First-principles data

[GGA-PBEsol] As₃Co₈P (Pm) (remark: another spin order may be lower): net moment = 1.23 μB per formula unit
[r²SCAN+rVV10] ScTa2Fe3 (P4/mmm) (remark: other calculations of this phase find no net moment): magnetic moment = 1.23 μB per formula unit
[r²SCAN] Cr₃Ni₃V (I4mm): total spin moment per formula unit = 0.39 μB
[RPBE] CeIr2 (Fd-3m): net magnetic moment = 0.00 μB per formula unit